First-principles data

PET-OMat-S (machine-learned potential) gives CoPdAu2Ni3 (space group No. 44) a conventional cell volume (14 atoms) of 190.0 Å³.
r²SCAN gives CuMg2InTe4 (space group No. 121) a unit cell volume of 514.4 Å³ and a number of formula units Z of 2.